Calculations on CsRuIO6 (P312) with r²SCAN yield a N_V (300 K) of 1.4e+20 per cm³, a spacing between the uppermost valence band and the next one of like spin of 2.21 eV and an energy spacing ΔE between the α- and β-spin valence-band tops of 0.68 eV.

Calculations on Cd2PdNpO6 (C2/m) with r²SCAN yield a N_V (300 K) of 2.5e+20 per cm³, a spacing between the uppermost valence band and the next one of like spin of 0.00 eV and an energy spacing ΔE between the α- and β-spin valence-band tops of 0.03 eV.

Calculations on Rb2ScPuSe4 (P2/m) with r2SCAN+rVV10 yield a N_V (300 K) of 1e+19 per cm³, a spacing between the uppermost valence band and the next one of like spin of 0.29 eV and an energy spacing ΔE between the α- and β-spin valence-band tops of 1.24 eV.

Calculations on CrTi2V3(PO4)6 (P1) with r2SCAN+U yield a N_V (300 K) of 1e+21 per cm³, a spacing between the uppermost valence band and the next one of like spin of 0.07 eV and an energy spacing ΔE between the α- and β-spin valence-band tops of 0.06 eV.

With r²SCAN, we obtain for Ra2CmTaO6 (Fm-3m) a N_V (300 K) of 2.3e+20 per cm³, a spacing between the uppermost valence band and the next one of like spin of 0.00 eV and an energy spacing ΔE between the α- and β-spin valence-band tops of 1.23 eV.

With r2SCAN+rVV10, we obtain for Cs2NaAmI6 (Fm-3m) a N_V (300 K) of 1.8e+20 per cm³, a spacing between the uppermost valence band and the next one of like spin of 0.00 eV and an energy spacing ΔE between the α- and β-spin valence-band tops of 0.40 eV.

Calculations on VMo2Se2S4 (P3m1) with r2SCAN+rVV10 yield a N_V (300 K) of 1.6e+19 per cm³, a spacing between the uppermost valence band and the next one of like spin of 0.14 eV and an energy spacing ΔE between the α- and β-spin valence-band tops of 0.05 eV.

With r2SCAN+U, we obtain for VO2 (Cc) a N_V (300 K) of 1.7e+20 per cm³, a spacing between the uppermost valence band and the next one of like spin of 0.00 eV and an energy spacing ΔE between the α- and β-spin valence-band tops of 1.68 eV.

With r2SCAN+U, we obtain for MnPaNpO6 (C2/c) a N_V (300 K) of 6.6e+20 per cm³, a spacing between the uppermost valence band and the next one of like spin of 0.00 eV and an energy spacing ΔE between the α- and β-spin valence-band tops of 1.70 eV.

Calculations on Rb2NaVBr6 (Fm-3m) with r2SCAN+U+rVV10 yield a N_V (300 K) of 2.5e+20 per cm³, a spacing between the uppermost valence band and the next one of like spin of 0.06 eV and an energy spacing ΔE between the α- and β-spin valence-band tops of 0.18 eV.

Calculations on C30H24Cl2CuN4O2 (P-1) with r2SCAN+rVV10 yield a N_V (300 K) of 2e+20 per cm³, a spacing between the uppermost valence band and the next one of like spin of 0.54 eV and an energy spacing ΔE between the α- and β-spin valence-band tops of 0.61 eV.

With r2SCAN+rVV10, we obtain for Eu3SnI8 (R-3m) a N_V (300 K) of 6.9e+20 per cm³, a spacing between the uppermost valence band and the next one of like spin of 0.00 eV and an energy spacing ΔE between the α- and β-spin valence-band tops of 1.97 eV.